Computed values

1. Ti<sub>2</sub>AlAgO<sub>6</sub> (Pnma): r2SCAN cell volume (80 atoms) 850.4 Å³
2. Pd<sub>2</sub>SrO<sub>6</sub> (P-31m): TM unit cell volume 124.9 Å³, number of formula units Z 1